{"compound": "C11H20PPd", "space_group": "P-1", "method": "DFT-HSE06", "calculated E_gap [eV]": 3.3}
{"compound": "Na3AsSe3", "space_group": "P213", "method": "DFT-HSE06", "calculated E_gap [eV]": 2.8}
{"compound": "Te2As2S", "space_group": "R-3m", "system": "2 GPa", "method": "HSE06+D3(BJ)", "calculated E_gap [eV]": 0.7}
{"compound": "Pb2Sb2O4BrCl", "space_group": "Amm2", "method": "BEEF-vdW", "calculated E_gap [eV]": 2.1}
{"compound": "Mn2PdTe4", "space_group": "C2/m", "method": "DFT-HSE06", "calculated E_gap [eV]": 0.0}
{"compound": "Na2Bi(CO3)(PO4)", "space_group": "P21/m", "method": "DFT-HSE06", "calculated E_gap [eV]": 5.0}
{"compound": "C13H10ClI2N", "space_group": "C2/c", "method": "r2SCAN+rVV10", "calculated E_gap [eV]": 1.5}
{"compound": "Ta2Cr4Zn3N3", "space_group": "C2/c", "method": "DFT-r2SCAN", "calculated E_gap [eV]": 0.0}